Calculated properties

formula & symmetry & system & method & remark & surface energy [J/m2] \\
\hline
CaAuInGa & C2/m & (100) surface, 15.6 Å film & PBEsol & - & 0.80 \\
CsNaPtAs2 & Cmcm & (100) surface, 6.8 Å film & PBEsol & - & 0.16 \\
Pt$_{4}$B & R$\bar{3}$m & (0001) facet, terminated by 2 Pt over B & r2SCAN & - & 1.36 \\
delta′-LiAl3 & Pm-3m & (221) surface & r2SCAN & - & 0.91 \\
TiCrIrZn & F$\bar{4}$3m & (110) facet, 8.5 Å thick film & MACE-MPA-0 (machine-learned potential) & - & 1.88 \\
V$_{2}$Ru$_{2}$Ga & Cmcm & (110) facet, 11.9 Å thick film & MACE-MPA-0 (machine-learned potential) & - & 2.45 \\
Ba$_{3}$ScRuAsO$_{4}$ & P4/nmm & (001) facet & r²SCAN+rVV10 & - & 0.60 \\
Ba$_{4}$AuGa & P4/mmm & (101) facet, terminated by half a plane of AuGa over 2 Ba & r²SCAN+rVV10 & - & 0.62 \\
KCu$_{2}$VS$_{4}$ & Ama2 & (010) facet & r2SCAN & - & 0.15 \\
HgSbP & P3m1 & (01-13) surface & r²SCAN+rVV10 & perhaps lowered by a distortion & 0.40 \\
AgBi$_{2}$O$_{3}$F & P2$_{1}$/m & (010) facet, 3.5 Å thick film & LDA & doubtful: it includes the strain energy of another functional's geometry & 0.58 \\
Sr$_{3}$Pd$_{4}$As$_{4}$ & Pmmm & (110) facet & r2SCAN & - & 0.87 \\